Computed values

compound  symmetry  method  result
TiRh2MgO6  R3, no. 146  PBEsol, quasi-harmonic to first order, at constant pressure, with the electrons' part, if any  molar heat capacity Cp at room temperature using the PBEsol functional 186 J/(mol K)
Cu2LaF6  C2/m, no. 12  r2SCAN  vib. entropy (50 K) 33.3 J/(mol K); vib. entropy (100 K) 93.6 J/(mol K); vib. entropy (200 K) 200.7 J/(mol K); vib. entropy (298 K) 277.2 J/(mol K); vib. entropy (600 K) 425.7 J/(mol K); vib. entropy (1000 K) 539.1 J/(mol K)
Al2NbTi  P4/mmm, no. 123  PBEsol+DMFT  Sommerfeld parameter γ 6.844 mJ/(mol K²)
Sn2Rh7La3  R-3m, no. 166  r2SCAN  energy above the hull (EAH) 85 meV per atom; cohesive energy of the solid 5.36 eV atom⁻¹; N(EF) 0.99 per eV per atom; unrenormalised electronic heat capacity coefficient 28.0 mJ/(mol K²); calculated density 9.81 g/cc; SOC-corrected formation energy -0.661 eV atom⁻¹